DFT results

| Formula | Space group | Case | Functional | Remark | Result |
|---|---|---|---|---|---|
| Mg₂O₆SbV | No. 146 | temp. 600 K | r²SCAN | - | a-axis lattice thermal conductivity 5.5 W m⁻¹ K⁻¹; lattice thermal conductivity along the b axis 5.5 W m⁻¹ K⁻¹; κ_ph ∥ c 5.9 W m⁻¹ K⁻¹ |
| GaAl2BN4 | I-4 | at 9 GPa | LDA | - | volume per atom 9.0 A^3/atom |
| CaCrNiP₂ (calcium chromium nickel phosphide) | No. 119 | - | r²SCAN | - | d ln μ/d ln V of the magnetic moment μ 1.30; bulk modulus under hydrostatic loading 69.9 GPa |
| Ta-Mn-Ru-Pt compound TaMnRuPt | No. 47 | - | r²SCAN | metallic, and in good metals electrons carry most of the heat | Pugh's ratio B/G 2.38; longitudinal speed of sound 4.92 km s⁻¹; S-wave velocity V_S 2.55 km s⁻¹; mean acoustic wave velocity 2.86 km s⁻¹; Θ_D 345 K; amorphous limit of the lattice thermal conductivity 0.92 W m⁻¹ K⁻¹ |
| HgMn₂STe₄Zn₂ | No. 1 | - | HSE06 | - | magnetization M 1.00 μB per atom |
| Zr-Ni-In-Bi compound Zr₂Ni₂InBi | No. 122 | - | r²SCAN | - | electronic dielectric constant 21.3; ε_0 − ε_∞ 5.65; index of refraction 4.62; birefringence magnitude 0.006; below-gap reflectance 0.415; electronic contribution to the polarizability 24.5 Å³ per formula unit |
| As₃Ba₂GePd₄ | No. 115 | - | r²SCAN | - | resistivity × MFP, worst axis 46.3 ×10⁻¹⁶ Ω m² |
| Au-Zn-Sn compound Au₄ZnSn | No. 10 | - | r²SCAN | - | elastic constant C46 7.5 GPa |
| rock-salt thulium nitride | - | - | r²SCAN | - | highest polar LO phonon frequency 556 cm⁻¹ |
| SbSe₄V | No. 12 | - | r2SCAN+rVV10 | - | magnitude of the spin contribution to the vanadium magnetic moment in the presence of SOC 1.53 μB |
| Fe-P-Co glass (23 at.% P and 17 at.% Co, balance Fe) | - | - | r²SCAN | a learned potential made the glass | mass density (ρ) 7.228 g/cc; mean coordination number 12.1; average bond length d_avg 2.546 Å; formation energy relative to the pure elements -0.143 eV atom⁻¹ |
| ordered In₀.₅Al₀.₅Sb | No. 115 | Mg substitutional on In (Mg_In) | r2SCAN+rVV10 with HSE06 band edges | - | trap level E_t − E_v (0/-) 0.03 eV; trap depth E_c − E_t (0/-) 1.23 eV |
| ZrTa₂C (zirconium tantalum carbide) | No. 65 | - | r²SCAN | - | DOS at the Fermi level (SOC included) 0.56 per eV per atom; E_coh (SOC) 7.54 eV atom⁻¹ |
| chalcopyrite cadmium silicon arsenide | No. 122 | interstitial Si (Siᵢ), optimal growth conditions for forming the defect | r2SCAN with HSE06 band edges | - | defect formation energy ΔH_D,q (q = +4, E_F = E_V) 2.76 eV; defect formation energy ΔH_D,q (q = +3, E_F = E_V) 2.50 eV; defect formation energy ΔH_D,q (q = +2, E_F = E_V) 2.34 eV; defect formation energy ΔH_D,q (q = +1, E_F = E_V) 2.69 eV; defect formation energy ΔH_D,q (q = 0, E_F = E_V) 3.42 eV; defect formation energy ΔH_D,q (q = -1, E_F = E_V) 4.93 eV |
| LaPtSn | P-6m2 | -2.4% biaxial strain in the (11-20) plane | HSEsol | doubtful | energy relative to the unstrained structure 8.318 meV/atom |
| Sr₄Bi₂O (strontium bismuth oxide) | No. 11 | - | r2SCAN+rVV10 | - | Pugh's ratio B/G 1.57; longitudinal speed of sound 3.06 km s⁻¹; S-wave velocity V_S 1.79 km s⁻¹; mean acoustic wave velocity 1.99 km s⁻¹; Θ_D 183 K; amorphous limit of the lattice thermal conductivity 0.35 W m⁻¹ K⁻¹ |
| barium zinc fluoride (BaZnF₄) | No. 36 | vacant Zn site (Va_Zn) | r2SCAN with HSE06 band edges | further charges may be stable | emission bandwidth at 300 K for electron capture by a center of charge -1 0.82 eV |
| Ti₂VO₅ (titanium vanadium oxide) | No. 15 | temperature: 300, grain: 50 | Boltzmann equation in PET-OMat, on a structure that the potential relaxed and DFT didn't | - | average phonon linewidth as a percentage of frequency at 300 K from a BTE calculation with a machine learning potential (MLP) 2.65 %; fractional contribution of the wave-like channel to κ_ph at T = 300 K from the BTE using a machine-learning potential (MLP) 9.68 %; 4-phonon scattering normalised by total scattering for heat-transporting modes at 300 K (phonon Boltzmann equation, MLFF) 6.3 %; MLIP-BTE mean free path Λ_50 at 50% thermal conductivity accumulation at 300 K 34.5 nm |
| Ba-Sr-Ca compound Ba₉SrCa₂ | No. 123 | - | r²SCAN | - | distance to the convex hull 19 meV/atom; cohesive energy per atom 2.02 eV atom⁻¹; calculated density 3.12 g/cc |
| CuGaZrSe₃ (copper gallium zirconium selenide) | No. 63 | - | HSE06 | - | calculated direct gap E_g^dir 0.96 eV; calculated band gap in the presence of spin-orbit coupling 0.92 eV |
| Sr2MgRhO6 | I4/m | - | r²SCAN | - | elastic constant C16 -0.1 GPa |
| La₃FeInS₇ (lanthanum iron indium sulfide) | No. 173 | temp. 300 K | r²SCAN | - | κ_L 0.85 W m⁻¹ K⁻¹; κ_lat without phonon-isotope scattering 0.86 W m⁻¹ K⁻¹; lattice thermal conductivity at a grain size of 100 nm 0.72 W m⁻¹ K⁻¹; phonon thermal diffusivity 0.52 mm²/s; constant-volume volumetric heat capacity ρc_v 1.63 MJ/(m³ K); heat-capacity-weighted anharmonic linewidth-to-frequency ratio in percent 5.6 |
| CsBeCrSe₃ (cesium beryllium chromium selenide) | No. 63 | - | r2SCAN+rVV10 | - | distance to the convex hull 0.0 meV/atom; cohesive energy per atom 3.83 eV atom⁻¹; calculated density 4.89 g/cc |
| wurtzite cadmium sulfide | - | vacant S site (Va_S) | r2SCAN+rVV10 with HSE06 band edges | further charges may be stable | trap level E_t − E_v (2+/0) 1.06 eV; trap depth E_c − E_t (2+/0) 1.17 eV |